LuTeF$_{7}$ in P$\bar{1}$, triclinic was studied in r²SCAN+D4, where its volume of the unit cell (Z = 2) equals 254.5 Å³.
Within MACE-MPA-0 (machine-learned potential), ScPb$_{2}$TaO$_{6}$ in Amm2, orthorhombic is found to have a cell volume V (20 atoms) of 285.9 Å³.
InAuSb$_{2}$ in P3m1, trigonal was studied in GGA-PBEsol, where its unit-cell volume equals 123.6 Å³ and its number of atoms in the cell equals 4.
Mg$_{2}$Zn$_{2}$STe$_{3}$ in Pmm2, orthorhombic was studied in LDA, where its cell volume equals 219.2 Å³, its number of formula units Z equals 1 and its volume per atom equals 27.40 Å³.
NaLi$_{5}$Se$_{6}$ in R32, rhombohedral was studied in r²SCAN, where its unit cell volume (hexagonal axes, Z = 3) equals 727.9 Å³.
NiPt$_{5}$Fe$_{2}$ in I4/mmm, tetragonal was studied in GGA-PBEsol, where its unit cell volume (16 atoms) equals 221.2 Å³ and its volume per atom equals 13.83 Å³.
ZrSiO in P4/nmm, tetragonal was studied in GGA-PBE, where its unit cell volume equals 80.34 Å³ and its number of formula units Z equals 2.
TiSn$_{2}$S$_{6}$ in C2/m, monoclinic was studied in rVV10, where its volume of the unit cell equals 405.4 Å³ and its number of atoms in the cell equals 18.
Within r²SCAN, TiAu$_{2}$Al$_{5}$ in Pmma, orthorhombic is found to have a volume of the unit cell of 257.1 Å³, a number of formula units Z of 2 and a volume per atom of 16.07 Å³.
Sr$_{2}$Pt$_{6}$GaB in R$\bar{3}$m, rhombohedral was studied in r²SCAN, where its volume of the unit cell (hexagonal axes) equals 554.4 Å³ and its number of atoms in the cell equals 30.
NaAgHgGeSSe$_{3}$ in P1, triclinic was studied in r²SCAN, where its volume of the conventional unit cell (8 atoms) equals 212.1 Å³.
Within LDA, 4H-Ag in P6$_{3}$/mmc, hexagonal is found to have a unit-cell volume of 65.23 Å³ and a number of atoms in the cell of 4.
Within SG4, CdAl$_{2}$SeTe$_{3}$ in P1, triclinic is found to have a volume of the unit cell of 209.0 Å³, a number of atoms in the cell of 7 and a volume per atom of 29.86 Å³.
Within GGA-PBEsol, Ti$_{2}$WHf$_{3}$ in P4/mmm, tetragonal is found to have a unit cell volume of 112.7 Å³ and a number of formula units Z of 1.
Within r²SCAN, Li$_{2}$CuGa in P4/nmm, tetragonal is found to have a cell volume V (Z = 2) of 110.5 Å³.
Within r²SCAN, AgAl$_{2}$S$_{4}$ in P$\bar{4}$2m, tetragonal is found to have a cell volume of 154.3 Å³ and a number of atoms in the cell of 7.
BaLaCuTe3 in Cmcm was studied in GGA-PBE, where its unit cell volume (24 atoms) equals 815.3 Å³ and its volume per atom equals 33.97 Å³.
ScAlO3 in R3c was studied in MACE-MPA-0 (machine-learned potential), where its volume of the unit cell (hexagonal axes) equals 300.6 Å³ and its number of formula units Z equals 6.
Within PBE+D3(BJ), WMoS$_{3}$Se in P3m1, trigonal is found to have a cell volume V of 107.3 Å³ and a number of atoms in the cell of 6.
B$_{2}$AsSb in P3m1, trigonal was studied in SevenNet-l3i5 (machine-learned potential), where its unit-cell volume (Z = 1) equals 63.07 Å³.
Within r²SCAN+rVV10, Li2SiN2 in I-42d is found to have a unit-cell volume (20 atoms) of 179.6 Å³ and a volume per atom of 8.980 Å³.
Within MACE-MPA-0 (machine-learned potential), wurtzite MgTe in P6$_{3}$mc, hexagonal is found to have a unit cell volume of 137.9 Å³ and a number of formula units Z of 2.
SnSi$_{3}$O$_{8}$ in C2/m, monoclinic was studied in revTPSS, where its unit cell volume equals 213.8 Å³ and its number of formula units Z equals 2.
ZrGe$_{3}$O$_{8}$ in C222, orthorhombic was studied in GGA-PBEsol, where its unit cell volume equals 275.2 Å³ and its number of formula units Z equals 2.